Calculated properties

Q: What does DFT-r2SCAN give for Ni2Pd4Au3In3 (P3m1)?
A: The cell volume V is 194.6 Å³ and the number of formula units Z is 1.

Q: What does DFT-r2SCAN give for orthorhombic Zn₃H₂Cl₄ (Fdd2)?
A: The cell volume V is 1777 Å³, the number of formula units Z is 8 and the volume per atom is 24.68 Å³.

Task: estimate the PBE+D3(BJ) result for Sn3S2Se4 (C2/m).
Answer: cell volume V 443.0 Å³ and number of formula units Z 2

Task: estimate the HISS result for hexagonal intermetallic TaNi₂ (P6/mmm).
Answer: cell volume V 38.03 Å³ and number of atoms in the cell 3

Q: What does DFT-HSE06 give for trigonal calcium lead telluride (CaPb₂Te₃) (P3̄m1)?
A: The cell volume V (Z = 1) is 204.7 Å³.

Q: What does PET-OMat-S (machine-learned potential) give for Ta4CuAg2 (Cmmm)?
A: The cell volume V is 237.4 Å³, the number of formula units Z is 2 and the volume per atom is 16.96 Å³.

Task: estimate the DFT-r2SCAN result for hexagonal intermetallic Mg₄Pt₂InGa (P6̄m2).
Answer: cell volume V 149.7 Å³, number of formula units Z 1 and volume per atom 18.71 Å³

Q: What does DFT-r2SCAN give for cubic PbTiO3 (Pm-3m)?
A: The cell volume V is 61.14 Å³ and the number of formula units Z is 1.